Formula	Space group	System	Theory	Outward relaxation of surface H atoms relative to the slab center [Å]
Li3RhH6	Pnma	(101) surface, ending in H (out of LiH) over Li, Li (out of LiH) and 2 H	r2SCAN	0.06